Task: estimate the DFT (r2SCAN) result for the (0001) surface of PrAuAl2 in R-3m (remark: on (0001), C next to Pr, H to Au and Pr).
Answer: CH4 dissociated-state energy with the fragments next to each other (r2SCAN meta-GGA) 0.40 eV